First-principles data

According to r2SCAN+SOC, CuAlSnS4 (space group Imma) (remark: The undoped crystal's own electrons and holes change the coefficient by 10 μV/K or more up to 10¹⁸ per cm³ at 600 K and up to 10¹⁹ at 900 K, and the second set's often at heavier doping and lower temperature too. Those values, of which some even have their sign reversed, hang on the gap, and on giving electrons and holes the same relaxation time. r2SCAN usually makes a gap too narrow. HSE06 gives these bands a gap of 1.46 eV) has an intrinsic electrical conductivity in the a direction divided by the relaxation time at 600 K of 0.0047 ×10¹⁸ per Ω m s, an intrinsic electrical conductivity in the a direction divided by the relaxation time at 900 K of 0.12 ×10¹⁸ per Ω m s, a conductivity-to-relaxation-time ratio (undoped, b direction, 600 K) of 0.0037 ×10¹⁸ per Ω m s, a conductivity-to-relaxation-time ratio (undoped, b direction, 900 K) of 0.11 ×10¹⁸ per Ω m s, an intrinsic electrical conductivity in the c direction divided by the relaxation time at 600 K of 0.0053 ×10¹⁸ per Ω m s and an intrinsic electrical conductivity in the c direction divided by the relaxation time at 900 K of 0.13 ×10¹⁸ per Ω m s.
According to r2SCAN+SOC, CdNaAs (space group #62) (remark: The undoped crystal's own electrons and holes change the coefficient by 10 μV/K or more up to 10¹⁹ per cm³ at 300 K, up to 10¹⁹ at 600 K and up to 10²⁰ at 900 K, and the second set's often at heavier doping and lower temperature too. Those values, of which some even have their sign reversed, hang on the gap, and on giving electrons and holes the same relaxation time. r2SCAN can close a real gap. HSE06 gives these bands a gap of 0.14 eV) has an intrinsic σ/τ at 600 K of 1.0 ×10¹⁸ per Ω m s and an intrinsic σ/τ at 900 K of 2.0 ×10¹⁸ per Ω m s.